We ran r2SCAN on an a-Hf0.7Ta0.3O1.31N0.56 gate dielectric on 1L MoS2 (remark: a learned potential made the glass; this method failed its lab check) and found that its gate insulator density ρ_ins is 9.313 g/cm3 and its insulator's high-frequency relative permittivity ε∞ is 5.292.

When an a-Hf0.9Zr0.1O2 gate dielectric on Si is calculated with r2SCAN (remark: a learned potential made the glass; this method failed its lab check), the gate insulator density ρ_ins is 8.398 g/cm3 and the insulator's high-frequency relative permittivity ε∞ is 4.052.

When amorphous Hf1O1.71N0.19 on 4H-SiC is calculated with r2SCAN (remark: a learned potential made the glass), the gate insulator density ρ_ins is 9.211 g/cm3 and the insulator's high-frequency relative permittivity ε∞ is 4.431.

We ran r2SCAN on an a-LaO0.91N0.39 gate dielectric on SiGe (remark: a learned potential made the glass; this method failed its lab check) and found that its gate insulator density ρ_ins is 5.761 g/cm3 and its insulator's high-frequency relative permittivity ε∞ is 4.998.

We ran r2SCAN on an a-Sm0.9Nb0.1O1.6 gate dielectric on 4H-SiC (remark: a learned potential made the glass) and found that its gate insulator density ρ_ins is 6.79 g/cm3 and its insulator's high-frequency relative permittivity ε∞ is 4.02.

When amorphous La0.8Ta0.2O1.7 on 4H-SiC is calculated with r2SCAN (remark: a learned potential made the glass), the gate insulator density ρ_ins is 6.634 g/cm3 and the insulator's high-frequency relative permittivity ε∞ is 4.224.

We ran r2SCAN on an a-Y2Zr2O7 gate dielectric on Si3Ge (remark: a learned potential made the glass; this method failed its lab check) and found that its gate insulator density ρ_ins is 5.109 g/cm3 and its insulator's high-frequency relative permittivity ε∞ is 4.062.

We ran r2SCAN on amorphous Mg0.6B0.4O1.2 on GaN (remark: a learned potential made the glass) and found that its gate insulator density ρ_ins is 2.448 g/cm3 and its insulator's high-frequency relative permittivity ε∞ is 2.427.

When an a-BO1.29N0.14 gate dielectric on 4H-SiC is calculated with r2SCAN (remark: a learned potential made the glass), the gate insulator density ρ_ins is 1.561 g/cm3 and the insulator's high-frequency relative permittivity ε∞ is 2.032.

We ran r2SCAN on amorphous Mg0.6Ta0.4O1.6 on GaN (remark: a learned potential made the glass) and found that its gate insulator density ρ_ins is 5.632 g/cm3 and its insulator's high-frequency relative permittivity ε∞ is 3.326.

When amorphous Hf0.9La0.1O1.67N0.19 on GaN is calculated with r2SCAN (remark: a learned potential made the glass), the gate insulator density ρ_ins is 8.786 g/cm3 and the insulator's high-frequency relative permittivity ε∞ is 4.426.

We ran r2SCAN on an a-SiZnO3 gate dielectric on GaN (remark: a learned potential made the glass) and found that its gate insulator density ρ_ins is 3.373 g/cm3 and its insulator's high-frequency relative permittivity ε∞ is 2.612.

We ran r2SCAN on an a-PTaO5 gate dielectric on 1L WSe2 (remark: a learned potential made the glass; this method failed its lab check) and found that its gate insulator density ρ_ins is 4.313 g/cm3 and its insulator's high-frequency relative permittivity ε∞ is 2.860.